Calculated properties

With r²SCAN+rVV10, we obtain for hexagonal Tc(0001)/cubic LaS(100) an ideal work of separation (W_sep) of 2.08 J/m², a d_min (film–substrate) of 2.52 angstrom and a ΔΦ (Tc relative to LaS) of 2.73 eV.
Calculations on I4/mmm In(101) on P-4m2 AlInAs2(112) [zincblende (110)] with r²SCAN+rVV10 (remark: this method failed a lab check: work of separation) yield an ideal work of separation (W_sep) of 0.719 J/m².
With r²SCAN+rVV10, we obtain for P4/nmm BaZrN2(001) on Pm-3m SrTiO3(100) an ideal work of separation (W_sep) of 1.36 J/m², a d_min (film–substrate) of 1.92 angstrom and a dipole potential step across the interface of -2.67 eV.
With r²SCAN+rVV10, we obtain for tetragonal SnO(001)/monoclinic La2Si2O7(011) an ideal work of separation (W_sep) of 0.315 J/m², a d_min (film–substrate) of 3.19 angstrom and a dipole potential step across the interface of 0.976 eV.
With r²SCAN+rVV10, we obtain for Pm-3n Mo3Si(100) on Fm-3m SrS(100) (remark: this method failed a lab check: work of separation) an ideal work of separation (W_sep) of 0.978 J/m².
Calculations on hexagonal Ti(10-11)/cubic Ge(100) with r²SCAN+rVV10 (remark: this method failed a lab check: work of separation) yield an ideal work of separation (W_sep) of 3.18 J/m².
Calculations on orthorhombic BaSiN2(010)/CdSb-type ZnAs(010) with r²SCAN+rVV10 yield an ideal work of separation (W_sep) of 0.51 J/m², a d_min (film–substrate) of 3.42 angstrom and a dipole potential step across the interface of -2.12 eV.
Calculations on PbFCl-type LaSF(001)/cubic KZnF3(100) with r²SCAN+rVV10 yield an ideal work of separation (W_sep) of 0.90 J/m², a d_min (film–substrate) of 2.39 angstrom and a dipole potential step across the interface of 0.47 eV.
With r²SCAN+rVV10, we obtain for fcc Pt(111)/B2 HoMg(100), coincidence cell 4 an ideal work of separation (W_sep) of 4.90 J/m², a d_min (film–substrate) of 2.60 angstrom and a ΔΦ (Pt relative to HoMg) of 2.84 eV.
With r²SCAN+rVV10, we obtain for I4/mcm Mo5Si3(101) on Pbcm TlF(100) (remark: this method failed a lab check: work of separation) an ideal work of separation (W_sep) of 0.92 J/m².
With r²SCAN+rVV10, we obtain for trigonal SrMg2Bi2(0001)/monoclinic As2Te3(100) an ideal work of separation (W_sep) of 0.35 J/m² and a d_min (film–substrate) of 2.86 angstrom.
Calculations on tetragonal Cu2CdGeSe4(103)/tetragonal CuGaSe2(103) with r²SCAN+rVV10 yield an ideal work of separation (W_sep) of 1.28 J/m², a d_min (film–substrate) of 2.36 angstrom and a dipole potential step across the interface of -0.57 eV.
With r²SCAN+rVV10, we obtain for Fd-3m ScNi2(100) on P63mc CdBr2(0001) [4H polytype] (remark: this method failed a lab check: work of separation) an ideal work of separation (W_sep) of 0.523 J/m².
Calculations on a TiN(001)/B-terminated MgB2(0001) stack with r²SCAN+rVV10 (remark: this method failed its lab check) yield a separation work of 2.69 J/m², a work of adhesion (capped at twice the metal surface energy) of 2.69 J/m² and a contact angle of 59 degrees.
Calculations on Fm-3m CoSi2(111) on Fm-3m Cu(111), fit 2 with r²SCAN+rVV10 yield an ideal work of separation (W_sep) of 3.12 J/m², a d_min (film–substrate) of 2.26 angstrom and a ΔΦ (CoSi2 relative to Cu) of 0.214 eV.
Calculations on pyrite-type CuS2(100)/orthorhombic Sr2Sn(001) with r²SCAN+rVV10 (remark: this method failed a lab check: work of separation) yield an ideal work of separation (W_sep) of 1.71 J/m².
Calculations on an In(101)/C49-structured TiSi2(111) stack with r²SCAN+rVV10 yield a separation work of 1.39 J/m², a work of adhesion (capped at twice the metal surface energy) of 1.03 J/m², a contact angle of 0 degrees and an equilibrium interfacial distance d0 of 1.99 angstrom.
Calculations on fcc Ni(100)/monoclinic Nb2Se3(10-1), coincidence cell 2 with r²SCAN+rVV10 yield an ideal work of separation (W_sep) of 1.79 J/m², a d_min (film–substrate) of 2.32 angstrom and a ΔΦ (Ni relative to Nb2Se3) of 0.281 eV.
With r²SCAN+rVV10, we obtain for cubic MgAg(110)/orthorhombic AlGaN2(010) [wurtzite (10-10)], coincidence cell 3 (remark: this method failed a lab check: work of separation) an ideal work of separation (W_sep) of 1.65 J/m².
With r²SCAN+rVV10, we obtain for zircon-type GdVO4(100)/hexagonal MoTe2(0001) an ideal work of separation (W_sep) of 0.38 J/m², a d_min (film–substrate) of 3.11 angstrom and a dipole potential step across the interface of 0.11 eV.
With r²SCAN+rVV10, we obtain for I4/mmm WSi2(110) on P-3m1 CaMg2N2(0001) (remark: this method failed a lab check: work of separation) an ideal work of separation (W_sep) of 1.46 J/m².
With r²SCAN+rVV10, we obtain for cubic VH2(111)/cubic HfO2(111) (remark: this method failed a lab check: work of separation) an ideal work of separation (W_sep) of 0.89 J/m².
With r²SCAN+rVV10, we obtain for orthorhombic Nb2B3(010)/tetragonal Ba2SnO4(001) (remark: this method failed a lab check: work of separation) an ideal work of separation (W_sep) of 1.22 J/m².
Calculations on Ibam SiS2(010) on P4mm BaTiO3(100) with r²SCAN+rVV10 yield an ideal work of separation (W_sep) of 0.44 J/m², a d_min (film–substrate) of 2.79 angstrom and a dipole potential step across the interface of -1.04 eV.